Ba8Mo8O23 (space group I4/mmm), double counting: following, bands: pbesol, kelvin: 600
functional: PBEsol+DMFT at 600 K, paramagnetic
DMFT spectral gap in the paramagnetic state: 0.0 eV
DMFT mass enhancement: 2.40
Sommerfeld constant per formula unit calculated within DMFT: 138.1 mJ/(mol K²)
largest persistent on-site moment along one axis in the paramagnetic DMFT solution: 1.59 μB
largest equal-time local moment along one axis in DMFT: 2.27 μB

KZnF₃(100) with an Al(100) overlayer
functional: r2SCAN+rVV10
remark: this method failed a lab check: work of separation
W_sep: 0.646 J/m2

beta-barium metaphosphate, V_P⁰ defect, 4a site (0.04, 0.32, 0.65), P-rich conditions
functional: DFT (r2SCAN)
unrelaxed formation energy E_f: 15.30 eV
ΔM_net: 1 μB

InMg₂N (space group Cmcm, no. 63)
functional: DFT (r2SCAN)
unscreened plasma energy of the conduction electrons: 3.98 eV
lowest unscreened intraband plasma energy over electric-field directions: 0.43 eV
lowest volume plasmon energy Ep: 7.02 eV
solar absorptivity of the opaque material: 42 %
spectral width of the indefinite-permittivity range: 1.36 eV

SnTiSe₂ (space group P6̄m2, no. 187)
functional: DFT (r2SCAN)
DOS at EF with SOC: 0.41 per eV per atom

KIn3Cr2V2Cl12 (space group C2)
functional: DFT (r2SCAN)
E_f: -1.43 eV per atom

CuPd₄LaSb₂ (space group R3̄m, no. 166)
functional: DFT (r2SCAN)
real part of the dielectric constant at a wavelength of 633 nm: -3.1
optical dielectric constant (imaginary part, 633 nm): 13

CrO(PO4) (space group Cc)
functional: r2SCAN+U
antiferromagnetic-to-paramagnetic transition temperature: 8.9 K
mean-field transition temperature TMF: 17 K
paramagnetic Curie–Weiss temperature: -13 K
spin wave (SW) bandwidth WSW: 10 meV
maximum magnon velocity: 4.6 km/s
minimum spin-wave velocity: 2.0 km/s

ZnCdGe₂P₄ (space group I4̄, no. 82), self-trapped hole (STH)
functional: DFT (r2SCAN)
remark: no self-trapped carrier was found
polaron binding energy: 0.00 eV

ordered Cd₀.₂Zn₀.₈Se (space group I4̄m2, no. 119), N_Se defect, 4f site at (0, 0.5, 0.65), at the chemical potential limit giving the lowest defect formation energy
functional: r2SCAN with HSE06 band edges
defect formation energy ΔHD,q (q = +1, EF = EV): 3.48 eV
defect formation energy ΔHD,q (q = 0, EF = EV): 3.06 eV
defect formation energy ΔHD,q (q = -1, EF = EV): 3.14 eV

CuLa₂SbS₆ (space group P2₁/c, no. 14)
functional: DFT (r2SCAN)
elastic stiffness constant C11: 78.6 GPa
elastic stiffness constant C12: 55.3 GPa
elastic stiffness constant C13: 68.7 GPa
elastic stiffness constant C22: 100 GPa
elastic stiffness constant C23: 70.3 GPa
elastic stiffness constant C33: 109 GPa

NiCoZrSi₂ (space group I4̄m2, no. 119), ε = +2% along [001], all other strain components zero
functional: DFT (r2SCAN)
min. optical phonon freq. at Γ (imag. as negative): 157.4 cm^-1